Simulation summary

Crystal & Space group & Theory & Result \\
\hline
Rh4Pt & I4/m & MACE-MPA-0 (machine-learned potential) & cell volume 143.9 Å³; number of atoms in the cell 10; volume per atom 14.39 Å³ \\
AgPd2Mg & C2/m & hybrid DFT (HSE06) & cell volume (Z = 2) 128.0 Å³ \\
Gd3InN & Pm-3m & DFT-PBE & cell volume (Z = 1) 116.6 Å³ \\
NiC2N2SeS & Cm & rVV10 & cell volume 235.3 Å³; number of formula units Z 2; volume per atom 16.81 Å³ \\
InSi2NbO8 & I-4m2 & PET-MAD-S 1.6 (machine-learned potential) & cell volume (24 atoms) 255.0 Å³ \\
Pt3RhO8 & P2/m & MACE-MPA-0 (machine-learned potential) & cell volume (12 atoms) 132.7 Å³ \\
magnesium indium selenide & I-42m & WC & cell volume (Z = 2) 386.4 Å³; volume per atom 27.60 Å³ \\
Ir3Ru3V2 & R-3m & DFT-PBEsol & cell volume (hexagonal axes, 24 atoms) 322.6 Å³ \\
Y2Te2S & C2/c & r²SCAN+rVV10 & cell volume (Z = 8) 1260 Å³ \\
FeMn3Nb4 & Pmmm & DFT-PBEsol & cell volume 110.7 Å³; number of atoms in the cell 8; volume per atom 13.83 Å³ \\
Zn4RhIrSr2 & Amm2 & DFT (r2SCAN) & cell volume 340.8 Å³; number of atoms in the cell 16 \\
vacancy-ordered double perovskite Rb2SnBr6 & Fm-3m & DFT (r2SCAN) & cell volume 1243 Å³; number of formula units Z 4 \\
SnPdCa & P2_1/c & hybrid DFT (HSE06) & cell volume (Z = 4) 292.3 Å³ \\
Ti4N5 & I4/m & DFT (LDA) & cell volume 175.4 Å³; number of atoms in the cell 18; volume per atom 9.742 Å³ \\
As3Cl14Br & I4/m & MACE-MPA-0+D3(BJ) (machine-learned potential) & cell volume 1027 Å³; number of formula units Z 2; volume per atom 28.52 Å³ \\
AlIr2Y2 & C2/c & DFT (r2SCAN) & cell volume (Z = 4) 407.2 Å³ \\
FrAtBr & P4mm & DFT (r2SCAN) & cell volume (Z = 4) 695.3 Å³; volume per atom 57.94 Å³ \\
Li8Si & I4/mmm & OFR2 & cell volume (Z = 2) 309.3 Å³ \\
In3Ga5O12 & Ia-3d & DFT (r2SCAN) & cell volume 1776 Å³; number of formula units Z 8 \\
WSi2N4 & P6_3/mmc & r²SCAN+rVV10 & cell volume (Z = 2) 145.9 Å³ \\
Ge4Sn & C2/m & PET-OMat-S (machine-learned potential) & cell volume (20 atoms) 526.6 Å³ \\
AlIn4CuSe8 & P-42m & DFT (LDA) & cell volume 362.3 Å³; number of atoms in the cell 14 \\
MoFe2Pt & I-4m2 & SevenNet-l3i5 (machine-learned potential) & cell volume (Z = 2) 109.3 Å³; volume per atom 13.66 Å³ \\
CdKP & P4/nmm & DFT (r2SCAN) & cell volume 154.9 Å³; number of atoms in the cell 6 \\
TaTiC2 & R-3m & DFT (r2SCAN) & cell volume (hexagonal axes) 128.2 Å³; number of formula units Z 3; volume per atom 10.68 Å³ \\
In2Al5As4Bi3 & R3m & DFT (LDA) & cell volume (hexagonal axes, Z = 3) 1145 Å³; volume per atom 27.27 Å³ \\
HfCaNa2Te4 & P2/m & DFT (r2SCAN) & cell volume (Z = 1) 244.7 Å³; volume per atom 30.58 Å³ \\
NpIn2TlO8 & Cmmm & DFT (r2SCAN) & cell volume (24 atoms) 327.8 Å³; volume per atom 13.66 Å³ \\
Sn5CdTe2S4 & C2/m & DFT (r2SCAN) & cell volume (24 atoms) 637.2 Å³ \\
SnRh6Mo & P4/mmm & DFT (r2SCAN) & cell volume (Z = 1) 116.9 Å³ \\
LuAP & P6_3/mmc & hybrid DFT (HSE06) & cell volume (10 atoms) 113.7 Å³ \\
CNb2 & P-3m1 & SevenNet-0 (machine-learned potential) & cell volume (3 atoms) 42.97 Å³ \\